First-principles data

r2SCAN+rVV10 run on BaB2Te2S6 (P-1) finished: elastic constant (C45) = -1.6 GPa, elastic constant (C46) = 1.9 GPa, elastic constant (C56) = 0.9 GPa
r2SCAN+U run on double perovskite Ba2MnMoO6 (Fm-3m), at 300 K finished: median free path (heat carriers) = 9.2 nm, median speed (heat carriers) = 2.7 km/s, median lifetime (heat carriers) = 4.4 ps
r2SCAN+rVV10 run on CdGa2TeSe3 (P1) finished: energy above hull = 10 meV/atom, cohesive energy = 3.22 eV/atom, density = 5.39 g/cm³, formation energy with spin-orbit coupling = -0.648 eV/atom
HSE06+BSE run on AcZn2PN4 (I-42m), ε_biax = +1.5% in the (100) plane finished: refractive index at 589 nm with excitons = 2.568
r2SCAN and r2SCAN+rVV10 run on ZnIn2Te4 (I-42m) (remark: signs depend on the cell's orientation) finished: ions' part of the Pockels coefficient (r41) = 0.87 pm/V, ions' part of the Pockels coefficient (r63) = -0.35 pm/V
HSE06+D3(BJ) run on SO3 (P21/c), hydrogen substitutional on oxygen (H_O) (site 1 of 3), 1-in-24 replacement finished: calculated widest gap near the Fermi level = 3.418 eV, calculated gap between filled and empty levels = 2.758 eV, net spin moment of the cell = 1 μB, largest spin moment on one atom = 0.216 μB
r2SCAN run on Mg2RhGa8 (P4/mmm) finished: elastic constant (C11) = 108 GPa, elastic constant (C12) = 40.9 GPa, elastic constant (C13) = 61.3 GPa, elastic constant (C33) = 93.7 GPa, elastic constant (C44) = 21.4 GPa, elastic constant (C66) = 13.2 GPa
r2SCAN run on Zr5Ru6Al (Immm) finished: mean Bader charge (Zr) = 1.57 e, mean Bader charge (Ru) = -1.54 e, mean Bader charge (Al) = 1.38 e
r2SCAN+rVV10 run on Sr2ZrTe4 (Pbam) finished: mean electron mass = 0.61 m_e
r2SCAN+rVV10 run on ordered EuI0.5Br1.5 (P63mc) finished: mean Bader charge (Eu) = 1.52 e, mean Bader charge (I) = -0.72 e, mean Bader charge (Br) = -0.77 e
MACE-MPA-0 (machine-learned potential) run on In4GeTe3 (I4/mmm) finished: shear modulus (Hill average) = 16.95 GPa, Young's modulus (Hill average) = 44.45 GPa, elastic constant C11 = 78.56 GPa, elastic constant C12 = 19.62 GPa, elastic constant C13 = 22.39 GPa, elastic constant C33 = 67.61 GPa
SevenNet-0+D3(BJ) (machine-learned potential) run on C8H16N2O8S2 (P-1), at a pressure of 6 GPa finished: lowest optical phonon at the zone centre (negative if imaginary) = 56.24 cm⁻¹
r2SCAN+U shifted to the HSE06 gap run on Ni2PtF8 (C2/m) finished: onset of direct absorption at 1 per μm = 4.32 eV, calculated onset above band gap = 0.14 eV, onset of direct absorption at 10 per μm = 5.15 eV, direct absorption at 589 nm = 0.00 per μm, efficiency of an ideal solar cell 0.5 μm thick by direct absorption = 0.0 %
r2SCAN run on Ca5Pd2In (I4/mcm), (101) facet, outermost layer a half layer of Ca, subsurface Ca and Pd finished: surface energy = 0.8 J/m2
r2SCAN run on CaLa3Al8 (R3m) finished: plasma frequency = 3.10 eV, rms Fermi velocity = 3.45 ×10⁵ m/s, resistivity times mean free path = 19.3 ×10⁻¹⁶ Ω m², lowest plasma frequency = 2.99 eV, highest plasma frequency = 3.15 eV, resistivity times mean free path along best axis = 18.2 ×10⁻¹⁶ Ω m²
r2SCAN with spin–orbit coupling run on γ-ZrNiH3 (remark: The undoped crystal's own electrons and holes change the coefficient by 10 μV/K or more up to 10²¹ per cm³ at 300 K, up to 10²¹ at 600 K and up to 10²¹ at 900 K, and the second set's often at heavier doping and lower temperature too. Those values hang on the overlap, and on giving electrons and holes the same relaxation time. r2SCAN can close a real gap) finished: undoped Seebeck coefficient (300 K) = 1 μV/K, undoped Seebeck coefficient (600 K) = 2 μV/K, undoped Seebeck coefficient (900 K) = 4 μV/K
r2SCAN+rVV10 run on C20H20F6O4PS12 (P-1) finished: calculated band gap = 0.0 eV
WC run on MnFe4Pt4Ni (P4mm) (remark: doubtful: it includes the strain energy of another functional's geometry) finished: energy of formation = -0.1 eV/atom
r2SCAN+rVV10 run on FeAsSe (P21/c) finished: shear modulus = 115 GPa, Young's modulus = 271 GPa
AM05 run on Mn2FeNi (Pmm2), at a pressure of 6 GPa finished: density of states within about 0.2 eV of the Fermi level = 1.134 states/eV per atom, mean Fermi velocity = 2.224 10⁵ m/s
r2SCAN run on CaMnGe (P-62m) finished: density = 4.42 g/cm³, cohesive energy = 3.58 eV/atom, states at Fermi level = 0.051 per eV per atom
HSE06 run on GaAl2Sb3 (Cc), magnesium substitutional on aluminum (Mg_Al), Wyckoff position 4a (0.0, 0.42, 1.0) finished: transition level above valence band (0/-1) = 0.03 eV, transition level below conduction band (0/-1) = 1.56 eV
r2SCAN run on MgNiZn4 (Pmma) finished: interband ε2 (0.5 eV) = 117, interband ε2 (0.75 eV) = 68, interband ε2 (1 eV) = 38, interband ε2 (1.25 eV) = 25, interband ε2 (1.5 eV) = 22, interband ε2 (2 eV) = 24
GW (G0W0@r2SCAN) run on Bi3O4F (P2/c) finished: calculated band gap = 3.9 eV
HSE06 with spin–orbit coupling run on Ba2CdAs2 (Cmc21), free carriers (electrons) finished: Seebeck coefficient at 900 K (doping 1e+18 per cm³) = -436 μV/K, Seebeck coefficient at 900 K (doping 1e+19 per cm³) = -249 μV/K, Seebeck coefficient at 900 K (doping 1e+20 per cm³) = -118 μV/K
r2SCAN run on BiSc6Se5 (C2/m) finished: reflectance (450 nm) = 31 %, reflectance (550 nm) = 24 %, reflectance (633 nm) = 23 %, reflectance (650 nm) = 25 %
r2SCAN with HSE06 band edges run on KAu(IO3)4 (C2), gold vacancy (V_Au), equilibrated with the crystal's decomposition phases (remark: further charges may be stable) finished: formation energy with Fermi level at valence band top (charge -3) = 9.59 eV
r2SCAN run on Ba8Sb4H2O (I4/mmm) finished: bulk modulus = 35 GPa
r2SCAN+rVV10 run on C8H8Ag2N6O11Zn (P-1) finished: electron mass (at 3° from the normal to the bc plane) = 8.5 m_e, electron mass (at 3° from b) = 18 m_e
DD-RSH-CAM run on YWN3 (P21/m), antisite yttrium on the tungsten sublattice (Y_W) finished: transition level above valence band (+2/+1) = 1.26 eV, transition level below conduction band (+2/+1) = 1.50 eV, transition level above valence band (+1/-2) = 1.57 eV, transition level below conduction band (+1/-2) = 1.19 eV, transition level above valence band (-2/-3) = 1.60 eV, transition level below conduction band (-2/-3) = 1.17 eV
r2SCAN+rVV10 run on BeInCl3 (C2/m) finished: energy above hull = 0.0 meV/atom, cohesive energy = 3.53 eV/atom, density = 3.16 g/cm³
r2SCAN+rVV10 run on CaPdBi2 (P4/nmm) finished: energy of formation = -0.6 eV/atom